Simulation summary

## CrMnPt6 in #123
WC results
remark: other calculations of this phase find no net moment
net moment: 6.83 μB/formula unit

## Ca2N3Np in #12
r2SCAN results
net moment: 2.00 μB/formula unit

## thallium gallium selenide (TlGaSe2) in #119
HSEsol results
net moment: 0.00 μB/formula unit

## AlF7Hf in #2
r2SCAN+rVV10 results
net moment: 0.00 μB/formula unit

## manganese difluoride (MnF2) in #141
r2SCAN+U results
net moment: 0.00 μB/formula unit

## CuLa3Se7Si in #173
r2SCAN results
net moment: 0.00 μB/formula unit

## AlCuMg2S4 in #121
r2SCAN results
net moment: 0.00 μB/formula unit

## Cd3S4Zn in #31
r2SCAN results
net moment: 0.00 μB/formula unit

## KNaO5SmTa in #129
HSE12 results
remark: other calculations of this phase find no net moment
net moment: 5.00 μB/formula unit

## BaCrO6SrTa in #216
HSE06 results
remark: not the ground state
net moment: 3.0 μB/formula unit

## L12-ordered CoPt3
r2SCAN results
net moment: 3.1 μB/formula unit

## AgF2 in P41212
r2SCAN results
net moment: 0.00 μB/formula unit

## CdS4Sb2 in #12
r2SCAN results
net moment: 0.00 μB/formula unit

## NbS6SiSn2 in #2
r2SCAN+rVV10 results
net moment: 0.00 μB/formula unit

## Cu2MnGeSe4 in Pmn21
HSE06 results
net moment: 0.00 μB/formula unit

## GdP4Ru6 in #187
r2SCAN results
net moment: 0.00 μB/formula unit